First-principles data

Nb6MnMg [Pm-3, No. 200] by DFT-HSE06 → cell volume V 135.2 Å³, number of formula units Z 1, volume per atom 16.90 Å³
Na3Cr3VSe8 [R-3m, No. 166] by DFT-r2SCAN → volume of the conventional unit cell (hexagonal axes) 979.6 Å³, number of atoms in the cell 45
TaReB4 [P-6m2, No. 187] by DFT (LDA) → conventional cell volume 108.7 Å³, number of atoms in the cell 12, volume per atom 9.055 Å³
Hf3B [Pnma] by DFT-r2SCAN → conventional cell volume 286.2 Å³, number of atoms in the cell 16
Hf3Rh2PdAl3 [P-62m, No. 189] by DFT-PBEsol → unit cell volume (9 atoms) 151.2 Å³
GaAs [Cmc21] by r²SCAN+D4 → volume of the conventional unit cell 179.7 Å³, number of formula units Z 4
MnHgCl2 [C2/m, No. 12] by WC → cell volume V 175.8 Å³, number of formula units Z 2
MgLaSn [I4/mmm, No. 139] by r²SCAN+SOC → conventional cell volume 347.6 Å³, number of formula units Z 4
Ti2GaC [R-3m, No. 166] by r²SCAN+SOC → cell volume V (hexagonal axes) 163.1 Å³, number of formula units Z 3
Cd3SeSTe [C2221, No. 20] by SevenNet-l3i5+D3(BJ) (machine-learned potential) → unit cell volume 703.7 Å³, number of formula units Z 4
Pb3S2Se [P21/m, No. 11] by DFT-r2SCAN → unit-cell volume (12 atoms) 331.8 Å³
Zr2YSe4 [P2/m, No. 10] by DFT-PBEsol → unit cell volume (7 atoms) 165.7 Å³
Cs2Rb2HFBr2 [P2/m, No. 10] by DFT-r2SCAN → volume of the conventional unit cell (Z = 1) 283.6 Å³
PuAlB4 [Pbam, No. 55] by DFT-r2SCAN → conventional cell volume 245.8 Å³, number of formula units Z 4
Ti3C2Si MAX phase by DFT-r2SCAN → unit cell volume (Z = 2) 144.5 Å³
Cu3CoO6 [R-3, No. 148] by r²SCAN+U → volume of the conventional unit cell (hexagonal axes) 289.2 Å³, number of formula units Z 3
Hf2FeIr5B2 [P4/mbm, No. 127] by DFT-PBE → unit-cell volume (20 atoms) 274.0 Å³, volume per atom 13.70 Å³
Li2AlBTe4 [I-4, No. 82] by B3LYP → volume of the conventional unit cell (Z = 2) 443.7 Å³
SnSb2Te4 [R-3m] by r²SCAN+rVV10 → cell volume V (hexagonal axes, Z = 3) 686.4 Å³, volume per atom 32.69 Å³
MoNi [Pmma, No. 51] by DFT-PBEsol → volume of the conventional unit cell 50.79 Å³, number of formula units Z 2
Cs11La13N2Se6S17 [Pm, No. 6] by DFT-r2SCAN → volume of the conventional unit cell 1582 Å³, number of atoms in the cell 49, volume per atom 32.29 Å³
EuAu2Si2 [I4/mmm, No. 139] by DFT-PBE → cell volume V (10 atoms) 195.2 Å³
α-LiAlO2 by PW91 → unit cell volume (hexagonal axes, Z = 3) 98.91 Å³
SrAgBi [P63/mmc, No. 194] by DFT (LDA) → cell volume 166.9 Å³, number of atoms in the cell 6
Li3BiTe [I4/mmm, No. 139] by r²SCAN+rVV10 → conventional cell volume (20 atoms) 474.4 Å³, volume per atom 23.72 Å³
AsSI [C2/m, No. 12] by r²SCAN+D3(BJ) → unit cell volume (12 atoms) 333.0 Å³
MgTiGa2 [P4/mmm, No. 123] by DFT-r2SCAN → volume of the unit cell 64.69 Å³, number of formula units Z 1
NbSn [Cmcm, No. 63] by DFT-r2SCAN → unit cell volume 494.2 Å³, number of atoms in the cell 24, volume per atom 20.59 Å³
Li5TiAg4 [P4/nmm, No. 129] by DFT-r2SCAN → cell volume 326.2 Å³, number of formula units Z 2
PtAl2 [I4/mcm, No. 140] by MEAM (force field) (remark: doubtful: it relaxed to a cell whose proportions differ from the given one's by over 8%) → unit cell volume 195.2 Å³, number of atoms in the cell 12, volume per atom 16.27 Å³
Ti2PdNiZn2In2 [P-4m2, No. 115] by DFT-PBEsol → unit cell volume 123.4 Å³, number of atoms in the cell 8, volume per atom 15.42 Å³
MoPt2Cu [Pmmm] by r²SCAN+SOC → cell volume V 57.38 Å³, number of atoms in the cell 4